Simulation summary

YCu4Hg intermetallic (F-43m, No. 216) | DFT-r2SCAN | unit cell volume (Z = 4): 365.5 Å³
cesium silver tantalum telluride CsAg2TaTe4 (Ama2, No. 40) | DFT-r2SCAN | unit cell volume (32 atoms): 1195 Å³
CoCd3Zn4Sn8Sb16 (I-4, No. 82) | r2SCAN+rVV10 | unit cell volume (Z = 2): 2051 Å³
Sc2CrAg intermetallic (P4/mmm, No. 123) | SevenNet-0 (machine-learned potential) | volume of the unit cell: 75.35 Å³ | number of formula units Z: 1
SmDyS2I2 (Pmm2, No. 25) | r2SCAN+rVV10 | unit cell volume (6 atoms): 208.8 Å³ | volume per atom: 34.80 Å³
potassium chromium oxide K2Cr2O7 (Cm, No. 8) | DFT-r2SCAN | cell volume V: 383.5 Å³ | number of atoms in the cell: 22
Pt3Au6ZnHg2 intermetallic (Cmm2, No. 35) | r2SCAN+D3(BJ) | unit cell volume: 405.1 Å³ | number of atoms in the cell: 24
Au2Ga intermetallic (I4/mmm, No. 139) | DFT-r2SCAN | volume of the unit cell: 102.5 Å³ | number of atoms in the cell: 6 | volume per atom: 17.08 Å³
wurtzite-derived Mg2SbN3 (Cmc21, No. 36) | r2SCAN+rVV10 | conventional cell volume (Z = 4): 321.6 Å³ | volume per atom: 13.40 Å³
Fe3Co4 (I4/mmm) | DFT-r2SCAN | volume of the conventional unit cell: 158.3 Å³ | number of formula units Z: 2
tetragonal PdO (P42/mmc) | DFT-PBEsol | cell volume V: 49.15 Å³ | number of atoms in the cell: 4 | volume per atom: 12.29 Å³
Mg2AuGaSe4 (I-42m) | DFT-HSE06 | volume of the unit cell: 405.7 Å³ | number of atoms in the cell: 16
TiNbVSn intermetallic (P4/nmm, No. 129) | DFT-r2SCAN | cell volume V (Z = 2): 138.7 Å³ | volume per atom: 17.34 Å³
calcium palladium gold phosphide Ca2PdAuP2 (P-6m2, No. 187) | MACE-MPA-0 (machine-learned potential) | unit cell volume: 122.6 Å³ | number of atoms in the cell: 6
Zr2CB (P4mm, No. 99) | SevenNet-l3i5 (machine-learned potential) | cell volume V (Z = 3): 166.8 Å³
copper beryllium nitride CuBeN (I4/mmm, No. 139) | DFT-HSE06 | unit cell volume: 234.2 Å³ | number of formula units Z: 8
gallium scandium indium nitride GaScIn2N4 (C2/m, No. 12) | DFT-r2SCAN | volume of the unit cell: 184.7 Å³ | number of formula units Z: 2 | volume per atom: 11.55 Å³
Ti3Nb3Pt2 intermetallic (Pmm2, No. 25) | r2SCAN+SOC | cell volume (Z = 1): 132.4 Å³ | volume per atom: 16.55 Å³
lithium magnesium mercury arsenide LiMgHgAs (F-43m, No. 216) | DFT (LDA) | unit cell volume (16 atoms): 289.5 Å³
MgHf2Pt2 (P4/mbm) | DFT-r2SCAN | volume of the conventional unit cell: 190.6 Å³ | number of formula units Z: 2
lanthanum thallium carbide La3TlC (Pm-3m, No. 221) | r2SCANh | unit cell volume: 145.1 Å³ | number of atoms in the cell: 5
Ir3Co4 (R3m) | PET-OMat-S (machine-learned potential) | cell volume V (hexagonal axes): 267.6 Å³ | number of atoms in the cell: 21
L12 TaRh3 | DFT-HSE06 | unit cell volume (4 atoms): 56.97 Å³
CrWPt8Pd2 intermetallic (Fmmm, No. 69) | DFT-HSE06 | cell volume (Z = 4): 720.6 Å³
InGaZnO4 (R3m) | DFT-PBE | unit-cell volume (hexagonal axes): 254.2 Å³ | number of formula units Z: 3 | volume per atom: 12.11 Å³
Y2AuSn (Amm2) | DFT-r2SCAN | cell volume: 208.3 Å³ | number of formula units Z: 2 | volume per atom: 26.04 Å³
PtAuGa2 intermetallic (C2/m, No. 12) | DFT-r2SCAN | unit cell volume (8 atoms): 143.3 Å³ | volume per atom: 17.91 Å³
Zn7S5Te2 (R3m) | DFT-HSE06 | unit cell volume (hexagonal axes, Z = 3): 940.4 Å³ | volume per atom: 22.39 Å³
calcium lanthanum chromium nitride Ca3La4Cr2N8 (C2/m, No. 12) | DFT-r2SCAN | cell volume: 540.3 Å³ | number of formula units Z: 2
Pb4Cd2TeSSe4 (C2, No. 5) | PET-OMAD-S (machine-learned potential) | conventional cell volume: 641.3 Å³ | number of formula units Z: 2
AlSi3C3 (P63/mcm) | DFT-r2SCAN | conventional cell volume (28 atoms): 311.1 Å³ | volume per atom: 11.11 Å³
Pb2Ge2SSe7 (Cm, No. 8) | vdW-DF-cx | cell volume: 584.7 Å³ | number of formula units Z: 2